Simulation summary

Sr<sub>3</sub>Pd<sub>4</sub>Sb<sub>4</sub> (space group Pmmm) by r2SCAN+rVV10 => permittivity at 633 nm (ε1) 1.7, permittivity at 633 nm (ε2) 11